Calculated properties

[PET-OMat-S+D3(BJ) (machine-learned potential)] vanadium oxytrifluoride [#30]: conventional cell volume = 273.5 Å³, number of formula units Z = 4, volume per atom = 13.68 Å³